DFT results

optB86b-vdW run on IrMg₂Si (space group R3m, rhombohedral) finished: total magnetic moment = 0.00 μB/formula unit
PBE+U run on Rb5Fe2MnO6 (space group I-42d) (remark: another spin order may be lower) finished: total magnetic moment = 12.00 μB/formula unit
r2SCAN+U run on VIBr2 (space group P-1) (remark: the magnetic order is undecided) finished: total magnetic moment = 2.0 μB/formula unit
r²SCAN run on Sc2Ni21B6 (space group Fm-3m) finished: total magnetic moment = 1.07 μB/formula unit
r2SCAN+rVV10 run on La2Sn5 (space group Cmmm) finished: total magnetic moment = 0.00 μB/formula unit
r²SCAN run on NiCoNaAs₂ (space group I4̄m2, tetragonal) finished: total magnetic moment = 0.00 μB/formula unit
r2SCAN+U run on MnCoO₃ (space group R3̄, rhombohedral) finished: total magnetic moment = 0.00 μB/formula unit
BEEF-vdW run on Ni₃Cu₃Pt₂ (space group Fmmm, orthorhombic) (remark: another spin order may be lower) finished: total magnetic moment = 1.45 μB/formula unit